When Cu2CdSiS4 (010) on top of Sb2Te2Se (0001) is calculated with r2SCAN+rVV10, the work of separation is 0.270 J/m², the shortest distance across is 3.52 Å and the interface dipole is 0.0321 eV.
We ran r2SCAN+rVV10 on Mg2Ge (110) on top of Cu2GeSe3 (010) and found that its work of separation is 1.22 J/m², its shortest distance across is 2.41 Å and its interface dipole is -0.959 eV.
When P-62m Pt2Ge(10-10) on P63/mmc Pt2Si3(0001) is calculated with r2SCAN+rVV10, the work of separation is 3.01 J/m², the shortest distance across is 2.26 Å and the contact potential is 0.773 eV.
When BaPbO3 (001) on top of Cu2O (110) is calculated with r2SCAN+rVV10, the work of separation is 1.58 J/m² and the shortest distance across is 1.83 Å.
We ran r2SCAN+rVV10 on BeTe (110) on top of BaMgF4 (010) and found that its work of separation is 0.79 J/m², its shortest distance across is 1.62 Å and its interface dipole is 1.87 eV.
We ran r2SCAN+rVV10 on MoO3 (100) on top of Cs2TeBr6 (100) and found that its work of separation is 0.20 J/m², its shortest distance across is 3.33 Å and its interface dipole is 1.59 eV.
We ran r2SCAN+rVV10 on Rh(001) on BN(0001) (layered boron nitride structure) (remark: this method failed its lab check) and found that its work of separation is 0.59 J/m², its work of adhesion (at most twice the metal's surface energy) is 0.59 J/m² and its contact angle is 144 degrees.
We ran r2SCAN+rVV10 on CaI2 (0001) on top of MgO (100) and found that its work of separation is 0.23 J/m², its shortest distance across is 3.43 Å and its interface dipole is 0.01 eV.